Formula  Space group  Method  Result
ordered Cd₀.₇₅Zn₀.₂₅Te  I4̄2m  r2SCAN  band gap's slope at 300 K (by vibrations at a fixed lattice) -0.28 meV/K; band gap's zero point shift (by vibrations at a fixed lattice) -34 meV; band gap's shift at 300 K (by vibrations at a fixed lattice) -101 meV
KBr(100) deposited on NaF(100)  -  r2SCAN+rVV10 with HSE06 band edges  valence offset (film less substrate) 2.03 eV; conduction offset (film less substrate) -1.29 eV